Computed values

Within r²SCAN with HSE06 band edges, Si_Al in YAB (YAl3B4O12) (space group R32) is found to have an unpaired-electron count n_unp at a net charge of +1 of 0.00, an unpaired-electron count n_unp at a net charge of 0 of 1 and an unpaired-electron count n_unp at a net charge of -1 of 0.00.
Within r²SCAN with HSE06 band edges, B_Al in Al7BN8 (space group Cm) (site 2a at 0.52 0 0.0) (remark: further charges may be stable) is found to have an unpaired-electron count n_unp at a net charge of +2 of 0.00, an unpaired-electron count n_unp at a net charge of +1 of 1 and an unpaired-electron count n_unp at a net charge of 0 of 0.00.
Within r²SCAN with HSE06 band edges, La on Sr's site in Sr2MgGe2O7 (space group P-421m) is found to have an unpaired-electron count n_unp at a net charge of +1 of 0.00, an unpaired-electron count n_unp at a net charge of 0 of 1 and an unpaired-electron count n_unp at a net charge of -1 of 0.00.
N_Se in Zn3CdSe4 (space group Amm2) (site 2b at 0.5 0 0.86) was studied in r²SCAN+rVV10 with HSE06 band edges (remark: further charges may be stable), where its unpaired-electron count n_unp at a net charge of 0 equals 1 and its unpaired-electron count n_unp at a net charge of -1 equals 0.00.
Be on Al's site in Al2Se3 (space group Cc) (site 4a at 0 0.08 0) was studied in r²SCAN+rVV10 with HSE06 band edges (remark: further charges may be stable), where its unpaired-electron count n_unp at a net charge of 0 equals 1 and its unpaired-electron count n_unp at a net charge of -1 equals 0.00.
V_Ir in IrY3O6 (space group R-3) (site 3a at 0 0 0) was studied in r²SCAN with HSE06 band edges (remark: further charges may be stable), where its unpaired-electron count n_unp at a net charge of -2 equals 1 and its unpaired-electron count n_unp at a net charge of -3 equals 0.00.
V_Se in GaBeCuSe3 (space group Cm) (site 2a at 0.49 0 0.73) was studied in r²SCAN with HSE06 band edges, where its unpaired-electron count n_unp at a net charge of 0 equals 0.00, its unpaired-electron count n_unp at a net charge of -1 equals 1 and its unpaired-electron count n_unp at a net charge of -2 equals 0.00.
F_Se in MoSeS (space group P-6m2) was studied in r²SCAN+rVV10 with HSE06 band edges (remark: further charges may be stable), where its unpaired-electron count n_unp at a net charge of +1 equals 0.00 and its unpaired-electron count n_unp at a net charge of 0 equals 1.
Nb vacancy in LaNbO4 (space group I41/a) was studied in r²SCAN with HSE06 band edges, where its unpaired-electron count n_unp at a net charge of -3 equals 0.00 and its unpaired-electron count n_unp at a net charge of -5 equals 0.00.
Within r²SCAN with HSE06 band edges, Cd_Ge in CdGeN2 (space group Pna2_1) (remark: further charges may be stable) is found to have an unpaired-electron count n_unp at a net charge of 0 of 2, an unpaired-electron count n_unp at a net charge of -1 of 1 and an unpaired-electron count n_unp at a net charge of -2 of 0.00.
Within r²SCAN with HSE06 band edges, Co on Mg's site in Mg2SiSe4 (space group Pnma) (site 4a at 0 0 0) is found to have an unpaired-electron count n_unp at a net charge of +1 of 0.00, an unpaired-electron count n_unp at a net charge of 0 of 3 and an unpaired-electron count n_unp at a net charge of -1 of 2.
Within r²SCAN with HSE06 band edges, V_O in TeSeO4 (space group Cc) (site 4a at 0.5 0.25 0.82) is found to have an unpaired-electron count n_unp at a net charge of +2 of 0.00, an unpaired-electron count n_unp at a net charge of +1 of 1, an unpaired-electron count n_unp at a net charge of 0 of 0.00, an unpaired-electron count n_unp at a net charge of -1 of 1 and an unpaired-electron count n_unp at a net charge of -2 of 0.00.
V_Rb in Rb2Se2 (space group P-62m) (site 3g at 0.65 0 0.5) was studied in r²SCAN+rVV10 with HSE06 band edges (remark: further charges may be stable), where its unpaired-electron count n_unp at a net charge of 0 equals 1 and its unpaired-electron count n_unp at a net charge of -1 equals 0.00.
Within r²SCAN with HSE06 band edges, La_Ba in orthorhombic TiBaO3 (remark: further charges may be stable; By its imaginary polar vibration the perfect crystal would distort at 0 K, and these numbers are for the undistorted form) is found to have an unpaired-electron count n_unp at a net charge of +1 of 0.00 and an unpaired-electron count n_unp at a net charge of 0 of 1.
Within r²SCAN with HSE06 band edges, Fe_Al in AlCd2AgS4 (space group I-42m) is found to have an unpaired-electron count n_unp at a net charge of 0 of 5 and an unpaired-electron count n_unp at a net charge of -1 of 4.
S_As in Ag3AsS4 (space group Pmn2_1) was studied in r²SCAN with HSE06 band edges, where its unpaired-electron count n_unp at a net charge of +1 equals 0.00, its unpaired-electron count n_unp at a net charge of 0 equals 1 and its unpaired-electron count n_unp at a net charge of -1 equals 0.00.